First-principles data

crystal	symmetry	theory	effective hole mass m_h* along the direction of smallest mass [m0]	maximum eigenvalue of the hole effective-mass tensor [m0]	density of states effective mass of holes m_dh [m0]	energy separation to the next band at the valence band maximum [eV]	closest approach in energy of the top valence band to the next lower band around the VBM [eV]	splitting between the spin-up and spin-down valence band maxima [eV]
Dy2Sn2O7	Fd-3m	r2SCAN meta-GGA	1.85	1.85	4.45	0.00	0.00	0.00